{"compound": "SrCaZnN2", "space_group": "Cmcm", "method": "MACE-MPA-0 (machine-learned potential)", "volume of the conventional unit cell [Å³]": 358.3, "number of formula units Z": 4}
{"compound": "Ta2WTe3S3", "space_group": "Cm", "method": "r²SCAN+D3(BJ)", "unit-cell volume (18 atoms) [Å³]": 410.2}
{"compound": "Pb2TiHfO6", "space_group": "P4/mmm", "method": "GGA-PBEsol", "volume of the unit cell [Å³]": 131.1, "number of formula units Z": 1, "volume per atom [Å³]": 13.11}
{"compound": "LiF", "space_group": "Fm-3m", "method": "GGA-PBEsol", "volume of the unit cell (8 atoms) [Å³]": 64.30}
{"compound": "TaPd", "space_group": "P4/mmm", "method": "SevenNet-0 (machine-learned potential)", "unit-cell volume (Z = 1) [Å³]": 33.17, "volume per atom [Å³]": 16.58}
{"compound": "K4Na2SbBi", "space_group": "P-6m2", "method": "HSE", "unit cell volume (Z = 1) [Å³]": 310.3}
{"compound": "LaWN3", "space_group": "C2/m", "method": "r²SCAN", "unit-cell volume [Å³]": 827.2, "number of atoms in the cell": 40}
{"compound": "Rb2PdSe2", "space_group": "Immm", "method": "DFT-LDA", "unit cell volume [Å³]": 274.6, "number of atoms in the cell": 10}
{"compound": "Tl2Ba3O5Br2", "space_group": "I4/mmm", "method": "HSE", "cell volume V [Å³]": 505.2, "number of atoms in the cell": 24, "volume per atom [Å³]": 21.05}
{"compound": "BaRhPO6", "space_group": "P-31c", "method": "r²SCAN", "unit cell volume (Z = 2) [Å³]": 242.3}
{"compound": "PtAu", "space_group": "P4/mmm", "method": "CHGNet 0.3.0 (machine-learned potential)", "volume of the conventional unit cell [Å³]": 33.85, "number of formula units Z": 1}
{"compound": "CdSiF6", "space_group": "R-3", "method": "SevenNet-0 (machine-learned potential)", "cell volume (hexagonal axes) [Å³]": 326.9, "number of atoms in the cell": 24}
{"compound": "BaSrZnSeO6", "space_group": "F-43m", "method": "r²SCAN", "cell volume [Å³]": 486.0, "number of formula units Z": 4}
{"compound": "CuHg2InTe4", "space_group": "I-42m", "method": "HSE", "unit cell volume (Z = 2) [Å³]": 525.3}
{"compound": "VN", "space_group": "P63/mmc", "method": "GGA-PBE", "volume of the unit cell [Å³]": 34.82, "number of formula units Z": 2}
{"compound": "ZrTiZnIn", "space_group": "P4mm", "method": "GGA-PBEsol", "unit cell volume [Å³]": 72.21, "number of atoms in the cell": 4}
{"compound": "Ge5SiP6", "space_group": "Cm", "method": "MACE-MPA-0+D3(BJ) (machine-learned potential)", "volume of the unit cell [Å³]": 493.4, "number of formula units Z": 2}
{"compound": "Y3Sc2InN6", "space_group": "P2/m", "method": "r²SCAN", "cell volume V (12 atoms) [Å³]": 159.9}
{"compound": "BaLuHO2", "space_group": "P212121", "method": "r²SCAN", "volume of the unit cell (20 atoms) [Å³]": 320.4, "volume per atom [Å³]": 16.02}
{"compound": "Y2VO4(PO4)", "space_group": "I-4m2", "method": "r²SCAN", "conventional cell volume [Å³]": 304.1, "number of atoms in the cell": 24, "volume per atom [Å³]": 12.67}
{"compound": "Na2LaBiTeS3", "space_group": "Pm", "method": "OFR2", "conventional cell volume (8 atoms) [Å³]": 207.4}
{"compound": "Fe7Al8", "space_group": "P4/mmm", "method": "r²SCAN", "volume of the conventional unit cell (Z = 1) [Å³]": 197.0}
{"compound": "LiY2Ga3", "space_group": "P3m1", "method": "r²SCAN", "cell volume [Å³]": 123.3, "number of formula units Z": 1}
{"compound": "Mo2SiC", "space_group": "Imm2", "method": "PET-MAD-S 1.6 (machine-learned potential)", "conventional cell volume [Å³]": 95.62, "number of formula units Z": 2}